Computed values

r2SCAN+rVV10 run on KGa2Cl7 (Pna21) finished: centroid of the occupied Cl 3p PDOS (E_VBM = 0) = -1.25 eV